| crystal | symmetry | theory | result |
|---|---|---|---|
| CaPdCuZn | #160 | r²SCAN | unit cell volume (hexagonal axes, 12 atoms) 233.9 Å³; volume per atom 19.49 Å³ |
| AgAu5Sn4Sb4 | #2 | GGA-PBEsol | unit cell volume (14 atoms) 333.5 Å³ |